DFT results

| Compound | Symmetry | Method | Result |
|---|---|---|---|
| Ag₄RuLa₅ | P4/mmm, tetragonal | r²SCAN | EFG V_zz (Ru) 0.78 ×10²¹ V/m²; asymmetry parameter of the electric field gradient at Ru 0.00; unsigned quadrupole coupling constant (QCC) of Ru 8.69 MHz; position of the highest-frequency peak in the ruthenium NQR spectrum 2.61 MHz |
| BiTeBr | P3m1, trigonal | r²SCAN+rVV10 | EFG V_zz (Br) 3.86 ×10²¹ V/m²; asymmetry parameter of the electric field gradient at Br 0.00; unsigned quadrupole coupling constant (QCC) of Br 28.8 MHz; position of the highest-frequency peak in the bromine NQR spectrum 14.4 MHz |
| YLa₃ | Cmmm, orthorhombic | r²SCAN | EFG V_zz (Y) -1.76 ×10²¹ V/m²; asymmetry parameter of the electric field gradient at Y 0.02 |
| ordered Sr₀.₇₅Ca₀.₂₅Br₂ | R-3m, rhombohedral | r²SCAN+rVV10 | EFG V_zz (Sr) 3.65 ×10²¹ V/m²; asymmetry parameter of the electric field gradient at Sr 0.03; unsigned quadrupole coupling constant (QCC) of Sr 27.0 MHz; position of the highest-frequency peak in the strontium NQR spectrum 4.49 MHz; EFG V_zz (Ca) 1.13 ×10²¹ V/m²; asymmetry parameter of the electric field gradient at Ca 0.00 |
| Pt₄RuLa₇ | Cm, monoclinic | r²SCAN | EFG V_zz (Ru) 3.19 ×10²¹ V/m²; asymmetry parameter of the electric field gradient at Ru 0.45; unsigned quadrupole coupling constant (QCC) of Ru 35.5 MHz; position of the highest-frequency peak in the ruthenium NQR spectrum 10.3 MHz |
| Zn₂Mg₉Ba₃ | Immm, orthorhombic | r²SCAN | EFG V_zz (Zn) 4.27 ×10²¹ V/m²; asymmetry parameter of the electric field gradient at Zn 0.10; unsigned quadrupole coupling constant (QCC) of Zn 12.6 MHz; position of the highest-frequency peak in the zinc NQR spectrum 3.77 MHz |
| C₁₂H₁₀Cl₂N₂O₆ | P-1, triclinic | r²SCAN+rVV10 | EFG V_zz (N) -7.21 ×10²¹ V/m²; asymmetry parameter of the electric field gradient at N 0.33; unsigned quadrupole coupling constant (QCC) of N 3.57 MHz; position of the highest-frequency peak in the nitrogen NQR spectrum 2.97 MHz; EFG V_zz (Cl) 35.7 ×10²¹ V/m²; asymmetry parameter of the electric field gradient at Cl 0.21 |
| In₄MnCdSe₈ | P-4, tetragonal | r²SCAN+rVV10 | EFG V_zz (Cd) -0.68 ×10²¹ V/m²; asymmetry parameter of the electric field gradient at Cd 0.00; EFG V_zz (Mn) 0.127 ×10²¹ V/m²; asymmetry parameter of the electric field gradient at Mn 0.05; unsigned quadrupole coupling constant (QCC) of Mn 1.01 MHz; position of the highest-frequency peak in the manganese NQR spectrum 0.303 MHz |
| CsRbAgCl3 | P21/m | r²SCAN+rVV10 | EFG V_zz (Cs) -4.29 ×10²¹ V/m²; asymmetry parameter of the electric field gradient at Cs 0.96; unsigned quadrupole coupling constant (QCC) of Cs 0.356 MHz; position of the highest-frequency peak in the cesium NQR spectrum 0.069 MHz; EFG V_zz (Rb) -1.70 ×10²¹ V/m²; asymmetry parameter of the electric field gradient at Rb 0.22 |
| ThAg₂Rb₂Se₄ | C2/m, monoclinic | r²SCAN+rVV10 | EFG V_zz (Th) 15.2 ×10²¹ V/m²; asymmetry parameter of the electric field gradient at Th 0.40; unsigned quadrupole coupling constant (QCC) of Th 1143 MHz; position of the highest-frequency peak in the thorium NQR spectrum 333 MHz |
| MgYKCl₆ | P-31c, trigonal | r²SCAN+rVV10 | EFG V_zz (Mg) -0.089 ×10²¹ V/m²; asymmetry parameter of the electric field gradient at Mg 0.00; unsigned quadrupole coupling constant (QCC) of Mg 0.426 MHz; position of the highest-frequency peak in the magnesium NQR spectrum 0.128 MHz; EFG V_zz (Cl) -4.32 ×10²¹ V/m²; asymmetry parameter of the electric field gradient at Cl 0.41 |
| AgBSe₂ | I-42d, tetragonal | r²SCAN | EFG V_zz (Ag) 9.89 ×10²¹ V/m²; asymmetry parameter of the electric field gradient at Ag 0.00; EFG V_zz (B) 0.091 ×10²¹ V/m²; asymmetry parameter of the electric field gradient at B 0.00; unsigned quadrupole coupling constant (QCC) of B 0.089 MHz; position of the highest-frequency peak in the boron NQR spectrum 0.045 MHz |
| ZnFe4F12 | C2/m | r²SCAN+U | EFG V_zz (Zn) 4.78 ×10²¹ V/m²; asymmetry parameter of the electric field gradient at Zn 0.73; unsigned quadrupole coupling constant (QCC) of Zn 14.1 MHz; position of the highest-frequency peak in the zinc NQR spectrum 3.90 MHz |
| ordered Ba₀.₅Ca₀.₅Ag | P4/mmm, tetragonal | r²SCAN | EFG V_zz (Ba) -5.99 ×10²¹ V/m²; asymmetry parameter of the electric field gradient at Ba 0.00; unsigned quadrupole coupling constant (QCC) of Ba 34.2 MHz; position of the highest-frequency peak in the barium NQR spectrum 17.1 MHz; EFG V_zz (Ca) 2.69 ×10²¹ V/m²; asymmetry parameter of the electric field gradient at Ca 0.00 |
| LaY2Al | P4/mmm | r²SCAN | EFG V_zz (Al) -1.53 ×10²¹ V/m²; asymmetry parameter of the electric field gradient at Al 0.00; unsigned quadrupole coupling constant (QCC) of Al 5.42 MHz; position of the highest-frequency peak in the aluminum NQR spectrum 1.63 MHz |
| CdTl₃Li₃I₈ | R-3m, rhombohedral | r²SCAN+rVV10 | EFG V_zz (Li) 0.00 ×10²¹ V/m²; EFG V_zz (Tl) -6.39 ×10²¹ V/m²; asymmetry parameter of the electric field gradient at Tl 0.08; EFG V_zz (Cd) 0.72 ×10²¹ V/m²; asymmetry parameter of the electric field gradient at Cd 0.00 |
| In₂CdSrCl₆ | P4mm, tetragonal | r²SCAN+rVV10 | EFG V_zz (In) 0.57 ×10²¹ V/m²; asymmetry parameter of the electric field gradient at In 0.13; unsigned quadrupole coupling constant (QCC) of In 10.6 MHz; position of the highest-frequency peak in the indium NQR spectrum 1.77 MHz |
| C₁₅H₁₄F₂O₃S | P-1, triclinic | r²SCAN+rVV10 | EFG V_zz (S) 7.29 ×10²¹ V/m²; asymmetry parameter of the electric field gradient at S 0.18; unsigned quadrupole coupling constant (QCC) of S 12.2 MHz; position of the highest-frequency peak in the sulfur NQR spectrum 6.15 MHz |
| La2IrAuC | P4/mmm | r²SCAN | EFG V_zz (La) -25.9 ×10²¹ V/m²; asymmetry parameter of the electric field gradient at La 0.28; unsigned quadrupole coupling constant (QCC) of La 129 MHz; position of the highest-frequency peak in the lanthanum NQR spectrum 27.5 MHz; EFG V_zz (C) -3.86 ×10²¹ V/m²; asymmetry parameter of the electric field gradient at C 0.00 |
| Y2Ru2Zn | Immm | r²SCAN | EFG V_zz (Y) -6.47 ×10²¹ V/m²; asymmetry parameter of the electric field gradient at Y 0.69; EFG V_zz (Ru) 4.09 ×10²¹ V/m²; asymmetry parameter of the electric field gradient at Ru 0.76; unsigned quadrupole coupling constant (QCC) of Ru 45.5 MHz; position of the highest-frequency peak in the ruthenium NQR spectrum 12.5 MHz |
| Ta6Mn5Ru | Immm | r²SCAN | EFG V_zz (Ru) 0.97 ×10²¹ V/m²; asymmetry parameter of the electric field gradient at Ru 0.82; unsigned quadrupole coupling constant (QCC) of Ru 10.8 MHz; position of the highest-frequency peak in the ruthenium NQR spectrum 2.93 MHz |
| SrFe2Rh3 | P6/mmm | r²SCAN | EFG V_zz (Sr) 3.97 ×10²¹ V/m²; asymmetry parameter of the electric field gradient at Sr 0.00; unsigned quadrupole coupling constant (QCC) of Sr 29.3 MHz; position of the highest-frequency peak in the strontium NQR spectrum 4.88 MHz; EFG V_zz (Fe) -5.06 ×10²¹ V/m²; asymmetry parameter of the electric field gradient at Fe 0.00 |
| In₂Ir₂B | Immm, orthorhombic | r²SCAN | EFG V_zz (In) -8.60 ×10²¹ V/m²; asymmetry parameter of the electric field gradient at In 0.12; unsigned quadrupole coupling constant (QCC) of In 161 MHz; position of the highest-frequency peak in the indium NQR spectrum 26.7 MHz; EFG V_zz (B) 2.72 ×10²¹ V/m² |
| C₁₁H₁₃BrN₂O | P2₁, monoclinic | r²SCAN+rVV10 | EFG V_zz (O) -13.4 ×10²¹ V/m²; asymmetry parameter of the electric field gradient at O 0.48; unsigned quadrupole coupling constant (QCC) of O 8.31 MHz; position of the highest-frequency peak in the oxygen NQR spectrum 2.39 MHz; EFG V_zz (Br) 73.4 ×10²¹ V/m²; asymmetry parameter of the electric field gradient at Br 0.11 |